DFT results

r2SCAN gives Ba2TaO4 in I4/mmm a product of bulk resistivity and electron mean free path of 22.8 10⁻¹⁶ Ω m², a best-axis ρλ product of 19.3 10⁻¹⁶ Ω m², a ρλ along the worst axis of 35.1 10⁻¹⁶ Ω m² and a majority-minus-minority spin polarisation of the current of 0.00 %.